| Formula | Space group | System | Method | Polycrystalline longitudinal elastic wave velocity vl [km s⁻¹] | Transverse acoustic velocity vT in polycrystalline form [km s⁻¹] | θD from the mean sound velocity [K] |
|---|---|---|---|---|---|---|
| InCu2Sc | Fm-3m | on the lattice of TiCu2In | PET-OMAD-S (machine-learned potential) | 5.241 | 2.724 | 371.1 |